{"compound": "CuPdSn₆", "space_group": "R3̄, #148", "method": "DFT-PBEsol", "cell volume (hexagonal axes, Z = 3) [Å³]": 560.1, "volume per atom [Å³]": 23.34}
{"compound": "In₂SnBi₂", "space_group": "C2/m, #12", "method": "DFT (r2SCAN)", "unit cell volume [Å³]": 593.8, "number of formula units Z": 4}
{"compound": "TiN", "method": "DFT (LDA)", "volume of the conventional unit cell (Z = 4) [Å³]": 72.86, "volume per atom [Å³]": 9.107}
{"compound": "NbPI", "space_group": "P-6m2", "method": "DFT (LDA)", "volume of the conventional unit cell [Å³]": 128.8, "number of formula units Z": 2}
{"compound": "C₁₇H₁₃ClO₆", "space_group": "P1̄, #2", "method": "r2SCAN+rVV10", "volume of the unit cell (74 atoms) [Å³]": 679.3}
{"compound": "CaLaLiS₃", "space_group": "C2/m, #12", "method": "PET-MAD-S 1.6 (machine-learned potential)", "cell volume (24 atoms) [Å³]": 562.1}
{"compound": "LiRh", "space_group": "Pnma, #62", "method": "r2SCAN+rVV10", "unit-cell volume [Å³]": 216.3, "number of formula units Z": 8}
{"compound": "SnCu", "space_group": "R3̄m, #166", "method": "DFT-PBEsol", "unit cell volume (hexagonal axes) [Å³]": 109.2, "number of formula units Z": 3}
{"compound": "2H-MoTe₂", "method": "optB88-vdW", "unit-cell volume [Å³]": 159.3, "number of atoms in the cell": 6}
{"compound": "Sn4Se3S", "space_group": "Cm", "method": "rVV10", "unit cell volume (16 atoms) [Å³]": 445.8}
{"compound": "Sc₃Al", "space_group": "P6₃/mmc, #194", "method": "DFT-PBEsol", "conventional cell volume (Z = 2) [Å³]": 167.8}
{"compound": "Ba₃SrCd₂Sb₄", "space_group": "Cm, #8", "method": "DFT (r2SCAN)", "unit cell volume (20 atoms) [Å³]": 745.1}